crystal, symmetry, theory, remark, result
GaHg2AgS4, "Pmn21, orthorhombic", SCAN, -, unit cell volume (16 atoms) 375.9 Å³
Al3Cu3Pt2, "P-6m2, hexagonal", PBEsol, -, conventional cell volume 117.4 Å³; number of atoms in the cell 8
Al8Te3Se, "Amm2, orthorhombic", r2SCAN, doubtful: it relaxed to a cell whose proportions differ from the given one's by over 8%, conventional cell volume 555.8 Å³; number of atoms in the cell 24
Zr4C3S, "Cmmm, orthorhombic", SevenNet-0 (machine-learned potential), -, volume of the conventional unit cell (Z = 2) 227.8 Å³
Al5P2As2Sb, "Imm2, orthorhombic", PBEsol, -, unit cell volume (20 atoms) 459.6 Å³
Cd3ClF5, P2/m, r²SCAN+rVV10, -, unit cell volume 261.9 Å³; number of formula units Z 2
KRbF2, "P63/mmc, hexagonal", r²SCAN+rVV10, -, cell volume (8 atoms) 159.4 Å³
Rh7Ti4Ge6, "Im-3m, cubic", r2SCAN, -, unit-cell volume 506.6 Å³; number of atoms in the cell 34; volume per atom 14.90 Å³
AuCs2ICl6, "P21/c, monoclinic", r²SCAN+rVV10, -, volume of the unit cell (20 atoms) 676.0 Å³
PbNiBiO5, "C2/m, monoclinic", PBE+U, -, volume of the conventional unit cell 451.5 Å³; number of atoms in the cell 32
LiTiCo6C2, P4/mmm, PBEsol, -, volume of the conventional unit cell (10 atoms) 101.8 Å³
ScMn6P4, P-6m2, r2SCAN, -, conventional cell volume (Z = 1) 143.1 Å³
CrB-type NiPr, -, r2SCAN, -, volume of the conventional unit cell 178.2 Å³; number of atoms in the cell 8
RuMgSb, "P4/nmm, tetragonal", r²SCAN+rVV10, -, volume of the unit cell 116.1 Å³; number of formula units Z 2
MgSiO3, "P21/c, monoclinic", HSE06, -, conventional cell volume (Z = 16) 843.2 Å³
TaTiBa2O6, "P4/mmm, tetragonal", MACE-MPA-0 (machine-learned potential), -, unit cell volume (10 atoms) 138.2 Å³; volume per atom 13.82 Å³
BeAu7, "C2/m, monoclinic", r2SCAN, -, conventional cell volume (Z = 2) 266.4 Å³
IrCoNiSi6, I4mm, PBEsol, -, cell volume V (Z = 2) 243.7 Å³
In3Te2, "C2/m, monoclinic", PBEsol, -, volume of the unit cell (Z = 2) 297.5 Å³
A15 GaV3, -, PBEsol, -, conventional cell volume (8 atoms) 106.5 Å³
PbSiC2, P3m1, PBE, -, volume of the conventional unit cell (8 atoms) 115.3 Å³; volume per atom 14.41 Å³
K2PbUSe4, P2/m, r²SCAN+rVV10, -, cell volume (8 atoms) 243.5 Å³
fluorite-type PbF2, -, MS2, -, volume of the conventional unit cell (Z = 4) 199.9 Å³
SnCdO3, "P21/m, monoclinic", r2SCAN, -, cell volume (Z = 2) 149.9 Å³; volume per atom 14.99 Å³